DFT results

Formula; Space group; System; lab value; Functional; Remark; Magnetic moment [μB/atom]
Be₃N₂; Ia3̄d, no. 230; -; -; DFT-r2SCAN; -; 0.00
NdYO₃; Pnma, no. 62; -; -; DFT-r2SCAN; 4f moments left out; 0.00
Co₃AsP; Pmm2, no. 25; -; -; r2SCAN+rVV10; -; 0.00
C₁₂H₈CuMo₃N₄O₁₁; P1̄, no. 2; -; -; r2SCAN+rVV10; -; 0.00
YCoF₇; P2₁/c, no. 14; -; -; r2SCAN+U; -; 0.00
dhcp Co; P6₃/mmc, no. 194; -; Co (hexagonal): saturation moment per atom = 1.715 μB (saturation moment at 0 K); DFT-r2SCAN; -; 1.78
Sr2NiPt4Sb3; P-4m2; -; -; DFT-r2SCAN; -; 0.10
Cs₂CrSe₂S; C2/c, no. 15; -; -; r2SCAN+rVV10; -; 0.33
NiVO₄; C2/c, no. 15; (110) surface, 13.6-Å-thick slab; -; DFT-PBEsol; doubtful: the run may have ended in a false, metastable or unconverged electronic or spin state; 0.21
Li₃Fe₂O₅; P1̄, no. 2; -; -; r2SCAN+U; -; 0.00
Y3IrO; Cmcm; -; -; DFT-r2SCAN; -; 0.00
ScFeGa; C2/m, no. 12; -; -; DFT-r2SCAN; -; 0.61